Simulation summary

When Hf$_{2}$(CN$_{2}$)N$_{2}$ (P-3m1, #164) (at 300 K) is calculated with r²SCAN, the median free path ℓ of the phonons that carry heat is 9.4 nm, the median speed of heat-carrying phonons is 2.7 km/s and the median heat-carrier lifetime is 3.5 ps.

When the (11-20) surface of Mn4AlC2As (P-6m2) (7.3 Å film) is calculated with GGA-PBEsol, the electronic DOS in a window of about ±0.2 eV centered on the Fermi energy is 0.729 states/eV per atom, the degree of spin polarisation around E$_{F}$ is -36.51 % and the largest on-site spin moment is 1.991 Bohr magnetons.